First-principles data

When tetragonal MgAu₂Al [P4/mmm] is calculated with SCAN+rVV10, the unit-cell volume is 64.36 Å³, the number of formula units Z is 1 and the volume per atom is 16.09 Å³. When SrFeCoSi2 [I-4m2] is calculated with DFT-PBEsol, the unit-cell volume is 160.6 Å³ and the number of atoms in the cell is 10. When tetragonal Ba₂AgAl₇ [P4̄m2] is calculated with DFT (r2SCAN), the unit-cell volume is 236.2 Å³ and the number of formula units Z is 1. When InSnSb [R3m] is calculated with PET-OMAD-S (machine-learned potential), the unit-cell volume (hexagonal axes) is 520.0 Å³ and the number of formula units Z is 6. We ran DFT (r2SCAN) on wurtzite zinc telluride [P6₃mc] and found that its unit-cell volume (4 atoms) is 114.5 Å³. When orthorhombic Bi₄O₄TeSe [Cmmm] is calculated with DFT-PBEsol, the unit-cell volume (Z = 2) is 381.9 Å³. We ran MACE-MPA-0 (machine-learned potential) on tetragonal HfSnTe₄ [P4̄m2] (remark: doubtful) and found that its unit-cell volume (6 atoms) is 187.4 Å³. We ran DFT (r2SCAN) on Ti2NiN [Cmcm] and found that its unit-cell volume is 185.4 Å³ and its number of atoms in the cell is 16.